Simulation summary

We ran GGA-PBEsol on Cd4HgSeTe4 in I-4m2 and found that its formation energy is -0.4 eV atom⁻¹.
We ran GGA-PBEsol on ordered MgSn₀.₅Si₀.₅N₂ in I4̄2m, no. 121 and found that its B_0 is 157 GPa.
When ScNaFr₂At₆ in Fm3̄m, no. 225 is calculated with r2SCAN+rVV10, the energy above the hull (EAH) is 24 meV per atom, the ρ is 6.42 g/cm3 and the ΔE_f with SOC is -1.222 eV atom⁻¹.
When InNdOSe₂ in P4/nmm, no. 129 is calculated with BEEF-vdW, the DOS near E_F (about ±0.2 eV) is 0.903 states/eV per atom, the spin polarisation in the vicinity of the Fermi level is 99.77 % and the largest atomic spin magnetic moment is 2.930 Bohr magnetons.
We ran DD-RSH-CAM on an oxygen vacancy (V_O) in W₂O₁₁P₂ in Pnma, no. 62 (crystallographic site 4c, frac. coords. [0.33, 0.25, 0.52]) (remark: further charges may be stable) and found that its double donor level (2+/1+) above E_v is 4.34 eV and its double donor level (2+/1+) below E_c is 1.39 eV.
We ran LDA on a sheet of SiP in R-3m (3 layers) and found that its cleavage energy E_cl is 0.2 J/m².
We ran r²SCAN on In₃CuNi in Imma, no. 74 and found that its average QTAIM charge of Ni is -0.41 e, its average QTAIM charge of Cu is -0.32 e and its average QTAIM charge of In is 0.24 e.
We ran GGA-PBEsol on CaSe₂O₅ in C2/c, no. 15 and found that its formation energy is -1.5 eV atom⁻¹.
We ran HSE06+D3(BJ) on TiBrCl₂ in P1, no. 1 and found that its formation energy is -1.8 eV atom⁻¹.
We ran r²SCAN on Cs₂SbOCl₅ in I4mm, no. 107 and found that its mean high-frequency relative permittivity is 2.796 and its polarization-averaged long-wavelength refractive index is 1.672.
We ran GGA-PBEsol on Fe substituting for Ga in MnGa4 in R-3m (1 in 24) and found that its cell parameter a is 7.773 angstrom, its length of lattice vector c is 4.775 angstrom, its average nearest-neighbor distance at the 2-coordinate dopant site is 2.431 angstrom and its volume change per atom is -0.807 %.
We ran r2SCAN+rVV10 with HSE06 band edges on a Pnma strontium zinc oxide (001)/Pm3̄m potassium manganese fluoride (111) heterostructure and found that its barrier height for holes going from SrZnO₂ to KMnF₃ is -0.0266 eV and its barrier height for electrons going from KMnF₃ to SrZnO₂ is -1.25 eV.
We ran r²SCAN on a neutral aluminum vacancy (V_Al) in Al₉Co₃Nd₂ in Cmcm, no. 63 (Wyckoff position 16h (0.17, 0.17, 0.57), in the Al-rich limit) and found that its ΔE_f is 2.6 eV.
When MnCu4Au5 in P4/mmm is calculated with r²SCAN, the calculated E_g (with SOC) is 0.00 eV.
We ran r²SCAN on VSrO₃Cl in Pnma, no. 62 (temp. 600 K) and found that its ω at 50% κ_ph accumulation is 141 cm^-1 and its ω at 90% κ_ph accumulation is 560 cm^-1.
We ran r2SCAN+rVV10 with HSE06 band edges on nickel replacing arsenic (Ni_As) in InAsS₃ in Cmc2₁, no. 36 (growth conditions most conducive to defect formation) and found that its defect formation energy with E_F halfway between the VBM and CBM is 0.33 eV.
When MgGeP₂O₈ in C2/m, no. 12 (temp. 300 K) is calculated with r²SCAN, the median v_g of heat-carrying phonons along the direction of lowest κ is 2.1 km/s and the median lifetime of the phonons responsible for heat conduction along the hardest heat-flow direction is 4.9 ps.
When alpha-MoNa₂O₄ is calculated with r2SCAN shifted to the HSE06 gap, the direct optical absorption onset E_onset at 10 μm⁻¹ is 6.00 eV, the α at 589 nm (direct transitions only) is 0.00 per μm and the ideal solar cell efficiency η (thickness L = 0.5 μm, direct absorption) is 0.0 %.
We ran r²SCAN on Au₃Pd₁₂Mg in P4/mmm, no. 123 and found that its density of states at the Fermi level with spin-orbit coupling is 1.10 per eV per atom.
When SrHOI in P6₃mc, no. 186 is calculated with SCAN+rVV10, the formation energy is -2.1 eV atom⁻¹.
When ReCrSrO₆ in P312, no. 149 is calculated with r2SCAN+U, the largest on-site spin moment (sphere-integrated) is 2.37 Bohr magnetons.
We ran GGA-PBEsol on Al₃P₂As in Imm2, no. 44 (remark: doubtful) and found that its electron effective mass m* is 0.31 m0.
We ran r2SCAN+rVV10 on (NH4)2Zn(H2P2O7)2·2H2O in P-1 and found that its unsigned quadrupole coupling constant (QCC) of Zn is 8.91 MHz and its position of the highest-frequency peak in the zinc NQR spectrum is 2.47 MHz.
We ran HSE06 on WNbTaSi₆ in P2, no. 3 and found that its formation energy is -0.5 eV atom⁻¹.
We ran r2SCAN+U on Mo₂P₃O₁₂ in P1, no. 1 and found that its V/N is 14 A^3/atom.
We ran r2SCAN with HSE06 band edges on aluminum replacing zinc (Al_Zn) in ordered Mg₀.₂₅Cd₀.₅Zn₀.₂₅O in Imma, no. 74 (remark: further charges may be stable) and found that its donor level (1+/0) above E_v is 1.92 eV and its donor level (1+/0) below E_c is 0.01 eV.
When BiSnBa₂As in P2₁/m, no. 11 is calculated with r2SCAN+rVV10, the average phonon frequency is 91 cm^-1, the Debye characteristic temperature from the first moment of the phonon spectrum is 175 K, the widest phononic band gap is 58 cm^-1, the zero-point vibrational energy (ZPVE) is 16.9 meV per atom and the specific heat capacity at constant volume c_V (T = 298 K) is 0.180 J/(g K).
When Na2AgMnCl5 in Cmc21 is calculated with r2SCAN+U, the V_zz(Ag) is -7.75 ×10²¹ V/m², the electric field gradient asymmetry η at the silver nucleus is 0.15, the V_zz(Mn) is -3.66 ×10²¹ V/m², the electric field gradient asymmetry η at the manganese nucleus is 0.36, the unsigned quadrupole coupling constant (QCC) of Mn is 29.2 MHz and the position of the highest-frequency peak in the manganese NQR spectrum is 8.55 MHz.
We ran SOGGA on ZnPt₂Fe in P4/mmm, no. 123 and found that its lowest Γ-point phonon frequency excluding acoustic modes (imaginary reported as negative) is 85.97 cm^-1.
We ran r²SCAN on InRu₂Y₅ in I4/mcm, no. 140 and found that its total magnetic moment per atom is 0.0 μB per atom.
We ran r2SCAN+U on V₂O₃ in P1, no. 1 and found that its number of 3d electrons per vanadium atom in filled states is 3.1, its V 3d-band center vs. VBM (occupied states) is -2.61 eV, its number of 2p electrons per oxygen atom in filled states is 5.0 and its O 2p-band center vs. VBM (occupied states) is -4.73 eV.
When I4/mcm dicobalt boride (101) on a F4̄3m gallium phosphide (110) substrate is calculated with r2SCAN+rVV10 (remark: this method failed a lab check: work of separation), the separation work is 2.35 J/m².